DFT results

Zn<sub>6</sub>Ba<sub>5</sub> (space group Cmmm) | r2SCAN meta-GGA | Ba 5p orbital occupancy per atom: 6.0 | occupied Ba 5p band centre relative to E<sub>F</sub>: -14.30 eV | Zn 3d orbital occupancy per atom: 10 | occupied Zn 3d band centre relative to E<sub>F</sub>: -7.24 eV
NbRuIrPt (space group Pmmm) | r2SCAN meta-GGA | Nb 4d orbital occupancy per atom: 4.1 | occupied Nb 4d band centre relative to E<sub>F</sub>: -3.54 eV | Ru 4d orbital occupancy per atom: 7.3 | occupied Ru 4d band centre relative to E<sub>F</sub>: -2.76 eV | Ir 5d orbital occupancy per atom: 7.9 | occupied Ir 5d band centre relative to E<sub>F</sub>: -3.49 eV
Ga<sub>3</sub>Nb<sub>5</sub> (space group I4/mcm) | r2SCAN meta-GGA | Nb 4d orbital occupancy per atom: 4.2 | occupied Nb 4d band centre relative to E<sub>F</sub>: -1.93 eV | Ga 4s orbital occupancy per atom: 1.0 | occupied Ga 4s band centre relative to E<sub>F</sub>: -6.97 eV | Ga 4p orbital occupancy per atom: 2.3 | occupied Ga 4p band centre relative to E<sub>F</sub>: -2.67 eV
Yb4Bi3O12 (space group P1) | r2SCAN meta-GGA | Bi 6p orbital occupancy per atom: 1.2 | DOS-weighted average of E − E<sub>VBM</sub> over occupied Bi 6p states: -4.60 eV | O 2p orbital occupancy per atom: 4.9 | DOS-weighted average of E − E<sub>VBM</sub> over occupied O 2p states: -2.96 eV
IrMgCa<sub>4</sub> (space group C2/c) | r2SCAN meta-GGA | Ir 5d orbital occupancy per atom: 8.8 | occupied Ir 5d band centre relative to E<sub>F</sub>: -2.08 eV
NiVAs (space group P-62m) | r2SCAN meta-GGA | As 4p orbital occupancy per atom: 3.9 | occupied As 4p band centre relative to E<sub>F</sub>: -5.18 eV
HgC<sub>10</sub>N<sub>2</sub>H<sub>8</sub>Br<sub>2</sub> (space group Cmmm) | r2SCAN+rVV10 | N 2p orbital occupancy per atom: 3.6 | DOS-weighted average of E − E<sub>VBM</sub> over occupied N 2p states: -5.22 eV | H 1s orbital occupancy per atom: 0.7 | DOS-weighted average of E − E<sub>VBM</sub> over occupied H 1s states: -6.37 eV | Hg 5d orbital occupancy per atom: 9.9 | DOS-weighted average of E − E<sub>VBM</sub> over occupied Hg 5d states: -5.47 eV
PtCu<sub>4</sub>O<sub>5</sub> (space group P2/m) | r2SCAN+U | Cu 3d orbital occupancy per atom: 9.3 | DOS-weighted average of E − E<sub>VBM</sub> over occupied Cu 3d states: -4.55 eV | Pt 5d orbital occupancy per atom: 8.3 | DOS-weighted average of E − E<sub>VBM</sub> over occupied Pt 5d states: -2.68 eV | O 2p orbital occupancy per atom: 5.1 | DOS-weighted average of E − E<sub>VBM</sub> over occupied O 2p states: -4.76 eV
Cs3ZnI5 (space group Pnma, #62) | r2SCAN+rVV10 | Cs 5p orbital occupancy per atom: 6.0 | DOS-weighted average of E − E<sub>VBM</sub> over occupied Cs 5p states: -7.29 eV | Zn 3d orbital occupancy per atom: 10 | DOS-weighted average of E − E<sub>VBM</sub> over occupied Zn 3d states: -6.12 eV | I 5p orbital occupancy per atom: 5.7 | DOS-weighted average of E − E<sub>VBM</sub> over occupied I 5p states: -1.07 eV
SnHf<sub>2</sub>Na<sub>2</sub>Te<sub>6</sub> (space group C2/m) | r2SCAN+rVV10 | Hf 5d orbital occupancy per atom: 2.7 | Sn 5s orbital occupancy per atom: 1.9 | DOS-weighted average of E − E<sub>VBM</sub> over occupied Sn 5s states: -5.64 eV | Sn 5p orbital occupancy per atom: 1.9 | Te 5s orbital occupancy per atom: 1.8 | DOS-weighted average of E − E<sub>VBM</sub> over occupied Te 5s states: -10.99 eV
Ir2Zn6Ga (space group C2/m) | r2SCAN meta-GGA | Ga 4p orbital occupancy per atom: 2.8 | occupied Ga 4p band centre relative to E<sub>F</sub>: -4.95 eV
lutetium scandium oxide (LuScO<sub>3</sub>) (space group Pnma) | r2SCAN meta-GGA | O 2p orbital occupancy per atom: 5.0 | DOS-weighted average of E − E<sub>VBM</sub> over occupied O 2p states: -1.76 eV
Pt<sub>2</sub>Ba<sub>3</sub> (space group R-3m) | r2SCAN+rVV10 | Ba 5p orbital occupancy per atom: 6.0 | occupied Ba 5p band centre relative to E<sub>F</sub>: -13.89 eV | Pt 5d orbital occupancy per atom: 9.5 | occupied Pt 5d band centre relative to E<sub>F</sub>: -2.72 eV
MgCrRh14 (space group P4/mmm) | r2SCAN meta-GGA | Cr 3d orbital occupancy per atom: 4.8 | occupied Cr 3d band centre relative to E<sub>F</sub>: -2.20 eV | Rh 4d orbital occupancy per atom: 8.2 | occupied Rh 4d band centre relative to E<sub>F</sub>: -2.98 eV
CuC<sub>10</sub>N<sub>2</sub>H<sub>6</sub>I<sub>4</sub>Br<sub>2</sub> (space group P-1) | r2SCAN+rVV10 | H 1s orbital occupancy per atom: 0.7 | DOS-weighted average of E − E<sub>VBM</sub> over occupied H 1s states: -6.53 eV | I 5p orbital occupancy per atom: 4.9 | DOS-weighted average of E − E<sub>VBM</sub> over occupied I 5p states: -1.96 eV | Br 4p orbital occupancy per atom: 5.6 | DOS-weighted average of E − E<sub>VBM</sub> over occupied Br 4p states: -1.41 eV
AlPt<sub>5</sub>Fe<sub>4</sub> (space group P4/mmm) | r2SCAN meta-GGA | Fe 3d orbital occupancy per atom: 6.5 | occupied Fe 3d band centre relative to E<sub>F</sub>: -3.36 eV | Pt 5d orbital occupancy per atom: 9.0 | occupied Pt 5d band centre relative to E<sub>F</sub>: -4.03 eV | Al 3p orbital occupancy per atom: 2.3 | occupied Al 3p band centre relative to E<sub>F</sub>: -5.49 eV
In<sub>2</sub>Au<sub>7</sub>MnSb<sub>2</sub> (space group I4/mmm) | r2SCAN meta-GGA | Mn 3d orbital occupancy per atom: 5.4 | occupied Mn 3d band centre relative to E<sub>F</sub>: -3.75 eV | Au 5d orbital occupancy per atom: 9.7 | occupied Au 5d band centre relative to E<sub>F</sub>: -4.96 eV | In 5s orbital occupancy per atom: 1.5 | occupied In 5s band centre relative to E<sub>F</sub>: -5.22 eV
MgSiF<sub>6</sub>·6H<sub>2</sub>O (space group P2<sub>1</sub>/c) | r2SCAN+rVV10 | H 1s orbital occupancy per atom: 0.3 | DOS-weighted average of E − E<sub>VBM</sub> over occupied H 1s states: -6.04 eV | Si 3p orbital occupancy per atom: 0.6 | DOS-weighted average of E − E<sub>VBM</sub> over occupied Si 3p states: -5.04 eV | O 2p orbital occupancy per atom: 5.1 | DOS-weighted average of E − E<sub>VBM</sub> over occupied O 2p states: -2.76 eV
Al<sub>2</sub>Cu<sub>3</sub>Lu (space group Cmmm) | r2SCAN meta-GGA | Lu 5d orbital occupancy per atom: 2.3 | occupied Lu 5d band centre relative to E<sub>F</sub>: -2.50 eV | Lu 4f orbital occupancy per atom: 14 | occupied Lu 4f band centre relative to E<sub>F</sub>: -4.94 eV | Cu 3d orbital occupancy per atom: 9.7 | occupied Cu 3d band centre relative to E<sub>F</sub>: -3.53 eV
NpPdCd<sub>2</sub>O<sub>6</sub> (space group C2/m) | r2SCAN+U | Cd 4d orbital occupancy per atom: 9.9 | DOS-weighted average of E − E<sub>VBM</sub> over occupied Cd 4d states: -7.44 eV | Pd 4d orbital occupancy per atom: 8.5 | DOS-weighted average of E − E<sub>VBM</sub> over occupied Pd 4d states: -1.67 eV | Np 6d orbital occupancy per atom: 1.7 | DOS-weighted average of E − E<sub>VBM</sub> over occupied Np 6d states: -4.34 eV
SnMnTeO<sub>6</sub> (space group P321) | r2SCAN+U | Mn 3d orbital occupancy per atom: 5.1 | DOS-weighted average of E − E<sub>VBM</sub> over occupied Mn 3d states: -2.06 eV | Sn 5s orbital occupancy per atom: 0.6 | DOS-weighted average of E − E<sub>VBM</sub> over occupied Sn 5s states: -7.84 eV | Sn 5p orbital occupancy per atom: 0.9 | DOS-weighted average of E − E<sub>VBM</sub> over occupied Sn 5p states: -5.36 eV
RuTaB (space group Pmma) | r2SCAN meta-GGA | Ta 5d orbital occupancy per atom: 3.8 | occupied Ta 5d band centre relative to E<sub>F</sub>: -3.88 eV | Ru 4d orbital occupancy per atom: 7.2 | occupied Ru 4d band centre relative to E<sub>F</sub>: -3.76 eV | B 2p orbital occupancy per atom: 2.6 | occupied B 2p band centre relative to E<sub>F</sub>: -4.81 eV
FeSr<sub>2</sub>O<sub>3</sub> (space group Immm) | r2SCAN+U | Fe 3d orbital occupancy per atom: 6.1 | DOS-weighted average of E − E<sub>VBM</sub> over occupied Fe 3d states: -4.08 eV | O 2p orbital occupancy per atom: 5.3 | DOS-weighted average of E − E<sub>VBM</sub> over occupied O 2p states: -2.70 eV
CsMnF4·2H2O (space group C2/c) | r2SCAN+U | H 1s orbital occupancy per atom: 0.3 | DOS-weighted average of E − E<sub>VBM</sub> over occupied H 1s states: -7.36 eV | F 2p orbital occupancy per atom: 5.7 | DOS-weighted average of E − E<sub>VBM</sub> over occupied F 2p states: -3.40 eV
C<sub>15</sub>H<sub>10</sub>BrFO<sub>2</sub>S (space group P-1) | r2SCAN+rVV10 | S 3p orbital occupancy per atom: 2.8 | DOS-weighted average of E − E<sub>VBM</sub> over occupied S 3p states: -5.05 eV | Br 4p orbital occupancy per atom: 5.0 | DOS-weighted average of E − E<sub>VBM</sub> over occupied Br 4p states: -2.45 eV | F 2p orbital occupancy per atom: 5.2 | DOS-weighted average of E − E<sub>VBM</sub> over occupied F 2p states: -6.40 eV
CsYC<sub>2</sub>O<sub>6</sub> (space group C2/c) | r2SCAN meta-GGA | O 2p orbital occupancy per atom: 4.8 | DOS-weighted average of E − E<sub>VBM</sub> over occupied O 2p states: -3.01 eV
PuScCaO<sub>6</sub> (space group P-31c) | r2SCAN+U | Sc 3d orbital occupancy per atom: 1.1 | DOS-weighted average of E − E<sub>VBM</sub> over occupied Sc 3d states: -2.32 eV | Pu 6d orbital occupancy per atom: 1.6 | DOS-weighted average of E − E<sub>VBM</sub> over occupied Pu 6d states: -3.36 eV | Pu 5f orbital occupancy per atom: 4.7 | DOS-weighted average of E − E<sub>VBM</sub> over occupied Pu 5f states: -1.86 eV
Ga<sub>8</sub>Ca (space group I4/mmm) | r2SCAN meta-GGA | Ga 4s orbital occupancy per atom: 1.3 | occupied Ga 4s band centre relative to E<sub>F</sub>: -5.42 eV | Ga 4p orbital occupancy per atom: 1.9 | occupied Ga 4p band centre relative to E<sub>F</sub>: -4.06 eV
Ir<sub>2</sub>GaBa<sub>4</sub>O<sub>10</sub> (space group Cmc2<sub>1</sub>) | r2SCAN meta-GGA | Ir 5d orbital occupancy per atom: 6.6 | DOS-weighted average of E − E<sub>VBM</sub> over occupied Ir 5d states: -4.22 eV | O 2p orbital occupancy per atom: 5.0 | DOS-weighted average of E − E<sub>VBM</sub> over occupied O 2p states: -3.34 eV
La<sub>2</sub>Ge (space group Pnma) | r2SCAN meta-GGA | La 5d orbital occupancy per atom: 2.1 | occupied La 5d band centre relative to E<sub>F</sub>: -1.28 eV | La 4f orbital occupancy per atom: 0.1 | occupied La 4f band centre relative to E<sub>F</sub>: -1.01 eV | Ge 4s orbital occupancy per atom: 1.3 | occupied Ge 4s band centre relative to E<sub>F</sub>: -7.69 eV
Cs6K3GaSb4 (space group P63/mmc) | r2SCAN+rVV10 | Cs 5p orbital occupancy per atom: 6.0 | DOS-weighted average of E − E<sub>VBM</sub> over occupied Cs 5p states: -9.85 eV | K 3p orbital occupancy per atom: 6.0 | DOS-weighted average of E − E<sub>VBM</sub> over occupied K 3p states: -14.76 eV | Ga 4s orbital occupancy per atom: 1.2 | DOS-weighted average of E − E<sub>VBM</sub> over occupied Ga 4s states: -6.06 eV
LaNi2Al9 (space group P6/mmm) | r2SCAN meta-GGA | La 5d orbital occupancy per atom: 2.2 | occupied La 5d band centre relative to E<sub>F</sub>: -2.30 eV | La 4f orbital occupancy per atom: 0.2 | occupied La 4f band centre relative to E<sub>F</sub>: -1.42 eV | Ni 3d orbital occupancy per atom: 8.9 | occupied Ni 3d band centre relative to E<sub>F</sub>: -3.37 eV